First-principles data

ZnMnO2 in I-42d
functional: r2SCAN+U
volume of the unit cell: 200.2 Å³
number of atoms in the cell: 16

BaB6 in Pm-3m
functional: PBEsol
cell volume (Z = 1): 76.59 Å³
volume per atom: 10.94 Å³

AlB2Sb3 in P63mc, no. 186
functional: PBEsol
cell volume V: 254.9 Å³
number of formula units Z: 2

Ag4H3F in I4/mmm, no. 139
functional: r2SCAN
unit cell volume: 195.0 Å³
number of formula units Z: 2
volume per atom: 12.19 Å³